Calculated properties

1. Al2SrS4 (space group No. 97): HSE06+BSE refractive index at 589 nm including excitonic effects 2.351
2. K2O (space group No. 62): HSE06+BSE refractive index at 589 nm including excitonic effects 1.991
3. AlOsKH6 (space group No. 149): G0W0+BSE refractive index at 589 nm including excitonic effects 2.098
4. Mg3CdSn2O8 (space group Pm): HSE06+BSE refractive index at 589 nm including excitonic effects 1.954
5. α-Si3N4 (space group No. 159), biaxially strained by +3% in the (11-20) plane: HSE06+BSE refractive index at 589 nm including excitonic effects 2.120; vs experimental value: unstrained Si3N4 (α, P31c): refractive index 2.1 (single crystal)
6. alpha-PtO2 (space group No. 164): HSE06+BSE refractive index at 589 nm including excitonic effects 3.131
7. CsMgBeBr5 (space group P1), on the lattice of CsMgBeCl5: HSE06+BSE refractive index at 589 nm including excitonic effects 1.928
8. Al6AsN5 (space group No. 157): HSE06+BSE refractive index at 589 nm including excitonic effects 2.483
9. MgZn2S3 (space group R3m): HSE06+BSE refractive index at 589 nm including excitonic effects 2.426
10. Sr2SiF8 (space group C2/m): HSE06+BSE refractive index at 589 nm including excitonic effects 1.498
11. Mg4Si3GeN8 (space group No. 1), uniaxial ε_[010] = +2.4%, ε⊥ = 0: HSE06+BSE refractive index at 589 nm including excitonic effects 2.217
12. CaAl2S4 (space group I422): G0W0+BSE refractive index at 589 nm including excitonic effects 2.190